When EuTiAs2 (space group R-3m) is calculated with r2SCAN (remark: the magnetic order is undecided), the net magnetic moment μ is 0.00 μB/atom. We ran r2SCAN+U+rVV10 on K2VBr2Cl4 (space group I4/m) and found that its net magnetic moment μ is 0.11 μB/atom. We ran HSE06 on TaMnRh2 (space group P4/mmm) (remark: doubtful: it relaxed to a cell whose proportions differ from the given one's by over 8%) and found that its net magnetic moment μ is 1.00 μB/atom. When V6CrAl (space group Pm-3) is calculated with r2SCAN, the net magnetic moment μ is 0.03 μB/atom. When CoPd2F9 (space group C2) is calculated with r2SCAN+U, the net magnetic moment μ is 0.17 μB/atom. When MoAu4 (space group C2/m) ((010) in-plane biaxial strain of +2%) is calculated with WC, the net magnetic moment μ is 0.00 μB/atom. When Be2ClF7 (space group Cc) is calculated with r2SCAN+rVV10, the net magnetic moment μ is 0.00 μB/atom. When TiMnPd14 (space group P4/mmm) is calculated with r2SCAN, the net magnetic moment μ is 0.35 μB/atom. We ran r2SCAN+U on Ra4LuMn3O12 (space group R-3m) and found that its net magnetic moment μ is 0.40 μB/atom. We ran r2SCAN on Zr6Co2N (space group P2_1/c) and found that its net magnetic moment μ is 0.00 μB/atom. We ran r2SCAN on Ac3Cu4Ge4 (space group Immm) and found that its net magnetic moment μ is 0.00 μB/atom. We ran r2SCAN on Co5Al4 (space group I4/mmm) ((001) in-plane biaxial strain of -1.5%) and found that its net magnetic moment μ is 0.53 μB/atom. We ran r2SCAN on Hf6InN (space group R-3) and found that its net magnetic moment μ is 0.00 μB/atom. When Pd2AuGaO5 (space group C2/m) is calculated with r2SCAN (remark: the magnetic order is undecided), the net magnetic moment μ is 0.00 μB/atom. When Y5Mg5Fe4Al12Si6 (space group P4/mmm) is calculated with r2SCAN, the net magnetic moment μ is 0.00 μB/atom. We ran r2SCAN+rVV10 on BiScS3 (space group Pnma) and found that its net magnetic moment μ is 0.00 μB/atom. We ran r2SCAN+rVV10 on MnGaSe3 (space group C2/m) and found that its net magnetic moment μ is 0.00 μB/atom. When Ag4Co (space group I4/m) is calculated with PBEsol+SOC, the net magnetic moment μ is 0.33 μB/atom. When VPt6Ag (space group P4/mmm) is calculated with r2SCAN, the net magnetic moment μ is 0.00 μB/atom. When Co4Ga3Ge (space group Im-3m) is calculated with r2SCAN (remark: the magnetic order is undecided), the net magnetic moment μ is 0.00 μB/atom. We ran r2SCAN on Ti2GeC MAX phase (space group P63/mmc) and found that its net magnetic moment μ is 0.00 μB/atom. We ran r2SCAN on strontium thioaluminate (SrAl2S4) (space group I-4) and found that its net magnetic moment μ is 0.00 μB/atom. When DyAgCu4 (space group F-43m) is calculated with PBEsol+SOC, the net magnetic moment μ is 0.79 μB/atom. Measurements on it find a saturation moment per atom of 1.47 μB (AuBe5 type, polycrystal, 4.2 K, extrapolated to infinite field, Faraday magnetization). When Nb36OsSi23 (space group Pmm2) is calculated with r2SCAN, the net magnetic moment μ is 0.00 μB/atom. When YPa2S3 (space group I4/mmm) is calculated with r2SCAN, the net magnetic moment μ is 0.10 μB/atom. We ran HSE06 on Li2MgCrRe2B6P12 (space group P31m) and found that its net magnetic moment μ is 0.00 μB/atom. We ran vdW-DF2 on NbCu7 (space group Fm-3m) (remark: doubtful: the run may have ended in a false, metastable or unconverged electronic or spin state) and found that its net magnetic moment μ is 0.00 μB/atom. When Cu2Co(AsO4)2 (space group P-1) is calculated with r2SCAN+U, the net magnetic moment μ is 0.00 μB/atom. When RbH2PO2 (space group Pnma) is calculated with r2SCAN+rVV10, the net magnetic moment μ is 0.00 μB/atom. When MoPt2-type VPt2 (space group Immm) is calculated with revPBE, the net magnetic moment μ is 0.00 μB/atom. We ran r2SCAN on Ni2Ir (space group Cm) and found that its net magnetic moment μ is 0.76 μB/atom. When Sr2MnO3 (space group C2/c) is calculated with r2SCAN (remark: not the ground state), the net magnetic moment μ is 0.83 μB/atom.